Task: estimate the r²SCAN+U result for CoGeF$_6$ (R$\bar{3}$).
Answer: ΔE$_{hull}$ 0.0 meV per atom and mass per unit volume 4.29 g/cm^3

Q: What does r²SCAN+rVV10 give for C$_{12}$H$_{16}$Cl$_6$N$_2$O$_3$ (P2/c)?
A: The ΔE$_{hull}$ is 174 meV per atom, the cohesive energy per atom is 4.41 eV atom⁻¹ and the mass per unit volume is 1.59 g/cm^3.

Q: What does r2SCAN give for yavapaiite-type BaTi(PO$_4$)$_2$?
A: The ΔE$_{hull}$ is 0.0 meV per atom, the cohesive energy per atom is 5.99 eV atom⁻¹ and the mass per unit volume is 3.74 g/cm^3.

Task: estimate the r2SCAN result for BaSr$_2$In$_6$O$_{12}$ (P$\bar{6}$).
Answer: ΔE$_{hull}$ 18 meV per atom, cohesive energy per atom 4.78 eV atom⁻¹ and mass per unit volume 6.91 g/cm^3

Q: What does r²SCAN+rVV10 give for Rb3InBi2 (Ibam)?
A: The ΔE$_{hull}$ is 0.0 meV per atom, the cohesive energy per atom is 2.19 eV atom⁻¹, the mass per unit volume is 4.88 g/cm^3 and the formation energy per atom including spin-orbit coupling is -0.482 eV atom⁻¹.

Q: What does r²SCAN+rVV10 give for Tl$_2$NpI$_2$Br$_4$ (C2/m)?
A: The ΔE$_{hull}$ is 27 meV per atom, the cohesive energy per atom is 3.28 eV atom⁻¹, the mass per unit volume is 6.15 g/cm^3 and the formation energy per atom including spin-orbit coupling is -1.187 eV atom⁻¹.

Task: estimate the r²SCAN+rVV10 result for NaHg$_2$Cl$_5$ (P1).
Answer: ΔE$_{hull}$ 60 meV per atom, cohesive energy per atom 2.26 eV atom⁻¹, mass per unit volume 4.51 g/cm^3 and formation energy per atom including spin-orbit coupling -1.106 eV atom⁻¹

Q: What does r²SCAN+U give for CaUTaO$_6$ (P$\bar{3}$1c)?
A: The ΔE$_{hull}$ is 65 meV per atom and the mass per unit volume is 7.15 g/cm^3.